DFT results

hexagonal Ti3NbSe8 (P-6m2) by rev-vdW-DF2 => unit cell volume (12 atoms) 257.5 Å³
cubic Tl3SbBr6 (Fm-3m) by WC => unit cell volume (Z = 4) 1498 Å³
cubic perovskite LaScO3 (Pm-3m) by rev-vdW-DF2 => volume of the unit cell (Z = 1) 66.49 Å³, volume per atom 13.30 Å³
rock-salt CsF (Fm-3m) by r²SCAN => conventional cell volume 217.5 Å³, number of atoms in the cell 8
Cu3Sn (P63/mmc) by r²SCAN => unit cell volume 112.3 Å³, number of atoms in the cell 8, volume per atom 14.04 Å³
tetragonal YB2C2 (P4/mbm) by LDA => volume of the conventional unit cell 96.99 Å³, number of atoms in the cell 10
tetragonal KZnAs (P4/nmm) by GGA-PBEsol => unit cell volume (Z = 2) 140.8 Å³
rhombohedral VCo5Al2 (R-3m) by GGA-PBEsol (remark: doubtful) => volume of the unit cell (hexagonal axes, 24 atoms) 268.5 Å³